Computed values

DFT-r2SCAN gives antiperovskite AlCY₃ a linear CTE α_avg (300 K) of 7.119 ppm/K, an overall Grueneisen parameter (T = 300 K) of 1.119, a C_p at room temperature of 113.25 J/(mol K) and a standard entropy at 298.15 K of 152.90 J/(mol K).
r2SCAN+rVV10 predicts that a-(Al₂O₃)₀.₆₁₃(ZrO₂)₀.₃₈₇ (remark: a learned potential made the glass) has a lattice vibrational entropy at room temperature of 1.74 k_B per atom and a ZPVE of 85.0 meV atom⁻¹.
r2SCAN, harmonic, at constant volume gives alpha-aluminum orthoarsenate (AlAsO4) a molar heat capacity at constant volume at 298 K (harmonic, r²SCAN) of 99.6 J/(mol K).
DFT-r2SCAN gives GaInLa₂Ni₄ in P-3m1, no. 164 an E_hull of 72 meV atom⁻¹, a cohesive energy of the solid of 4.38 eV/atom, a DOS at the Fermi level of 0.68 per eV per atom, a bare electronic specific heat coefficient γ of 12.72 mJ/(mol K²) and a crystal density of 7.54 g/cm3.